DFT results

DFT-HSE06 gives Bi3O2Cl2F3 (P-1) a computed VBM–CBM gap of 4.37 eV.